First-principles data

1. titanium-copper-nickel-niobium-zirconium glass (30 at.% Ti, 20 at.% Cu, 20 at.% Ni, 15 at.% Nb and 15 at.% Zr): DFT-r2SCAN (remark: a learned potential made the glass; not converged) thermopower at 300 K 0.1 μV/K
2. copper-yttrium glass (57 at.% Cu and 43 at.% Y): DFT-r2SCAN (remark: a learned potential made the glass; not converged) thermopower at 300 K 1.6 μV/K